DFT results

Formula, Symmetry, Method, Interband imaginary permittivity ε″ at 3 eV, Interband imaginary permittivity ε″ at 5 eV
Ta6Mo5Pt intermetallic, Immm, r2SCAN, 19, 15
Hf4Co3Al16 intermetallic, P4/mmm, r2SCAN, 17, 12
MnIrPtAl, I-4m2, r2SCAN, 16, 8.2
La4SbPTe2, P2/m, r²SCAN+rVV10, 7.7, 8.3